Simulation summary

Compound, Space group, System, Functional, Result
Sr₃Lu₄O₉, No. 155, electrons as charge carriers, HSE06 + SOC, thermoelectric power (TEP) at 900 K with doping of 1e+18 per cubic centimetre -536 μV/K; thermoelectric power (TEP) at 900 K with doping of 1e+19 per cubic centimetre -339 μV/K; thermoelectric power (TEP) at 900 K with doping of 1e+20 per cubic centimetre -156 μV/K; thermoelectric power (TEP) at 900 K with doping of 1e+21 per cubic centimetre -18 μV/K
TaMoCrC, P4/nmm, -, r2SCAN, magnetization M 0.00 μ_B/atom